Simulation summary

crystal & space group & experiment & functional & result \\
\hline
Rb3NiO6 & C2/c, No. 15 & - & r²SCAN+U & mass per unit volume 3.40 g/cm^3; decomposition energy (negative if stable) 33 meV per atom \\
monoclinic copper(II) fluoride & - & density = 4.85 g/cm³, cohesive energy = 3.55 eV per atom (heats of formation) & DFT-r2SCAN & mass per unit volume 4.90 g/cm^3; decomposition energy (negative if stable) -210 meV per atom; cohesive energy (E_coh) 3.72 eV atom⁻¹ \\
B1 magnesium selenide & - & density = 4.2 g/cm³ (rock salt); MgSe (phase not stated): cohesive energy = 662 kJ/mol (heats of formation) & DFT-r2SCAN & mass per unit volume 4.18 g/cm^3; decomposition energy (negative if stable) 11 meV per atom; cohesive energy (E_coh) 3.58 eV atom⁻¹ \\
clinocervantite (antimony tetroxide) & - & SbO2 (cervantite, Pna21): density = 6.64 g/cm³; SbO2 (phase not stated): cohesive energy = 4.1853 eV per atom (0 K) & DFT-PBE & mass per unit volume 6.30 g/cm^3; decomposition energy (negative if stable) -57 meV per atom; cohesive energy (E_coh) 4.29 eV atom⁻¹ \\
Tl3SCl & C2/m, No. 12 & - & vdW-DF3-opt2 & mass per unit volume 7.43 g/cm^3; decomposition energy (negative if stable) 53 meV per atom \\
TiZn intermetallic & P4/mmm, No. 123 & - & DFT (LDA) & mass per unit volume 6.58 g/cm^3; density of states at the Fermi energy 1.07 per eV per atom \\
B-niobium pentoxide & - & density = 5.29 g/cm³ (B, X-ray); Nb2O5 (phase not stated): cohesive energy = 6.85 eV per atom (atomization enthalpy at 298 K, from measured heats, thermochemical cycle) & DFT-PBE & mass per unit volume 5.05 g/cm^3; decomposition energy (negative if stable) 22 meV per atom; cohesive energy (E_coh) 6.87 eV atom⁻¹ \\
RbMnP (rubidium manganese phosphide) & P4/nmm, No. 129 & - & r²SCAN+rVV10 & mass per unit volume 3.95 g/cm^3; cohesive energy (E_coh) 3.27 eV atom⁻¹ \\
CoYGeH2 & P6_3/mmc, No. 194 & - & DFT-r2SCAN & mass per unit volume 6.37 g/cm^3; decomposition energy (negative if stable) 11 meV per atom; cohesive energy (E_coh) 4.04 eV atom⁻¹; density of states at the Fermi energy 0.53 per eV per atom \\
BiSb2Te & P-3m1 & - & DFT-r2SCAN & mass per unit volume 7.32 g/cm^3; decomposition energy (negative if stable) 105 meV per atom; cohesive energy (E_coh) 2.42 eV atom⁻¹; density of states at the Fermi energy 0.50 per eV per atom \\
YCoC (yttrium cobalt carbide) & P4_2/mmc, No. 131 & - & DFT-r2SCAN & mass per unit volume 5.79 g/cm^3; decomposition energy (negative if stable) -43 meV per atom; cohesive energy (E_coh) 5.86 eV atom⁻¹; density of states at the Fermi energy 0.24 per eV per atom \\
TiV2S3 & P63/mmc & - & DFT-PBE & mass per unit volume 4.90 g/cm^3; decomposition energy (negative if stable) 85 meV per atom; cohesive energy (E_coh) 5.27 eV atom⁻¹; density of states at the Fermi energy 0.77 per eV per atom \\
chromium dioxide & R-3m, No. 166 & CrO2 (tetragonal, P42/mnm): density = 4.89 g/cm³ (298 K) & r²SCAN+U & mass per unit volume 4.25 g/cm^3; decomposition energy (negative if stable) 241 meV per atom; density of states at the Fermi energy 0.56 per eV per atom \\
K2PtP2 (potassium platinum phosphide) & Cmcm, No. 63 & - & DFT-r2SCAN & mass per unit volume 4.53 g/cm^3; decomposition energy (negative if stable) 231 meV per atom; cohesive energy (E_coh) 3.26 eV atom⁻¹; density of states at the Fermi energy 0.59 per eV per atom \\
Cs9Mn5F24 & Pmmm & - & r²SCAN+U & mass per unit volume 4.30 g/cm^3; decomposition energy (negative if stable) 39 meV per atom \\
RuK2SbO6 & R-3, No. 148 & - & DFT-r2SCAN & mass per unit volume 4.41 g/cm^3 \\